When C<sub>2</sub>Na<sub>2</sub>Pt (P-3m1, no. 164) is calculated with r2SCAN, the cell volume V is 90.70 Å³, the number of formula units Z is 1 and the volume per atom is 18.14 Å³.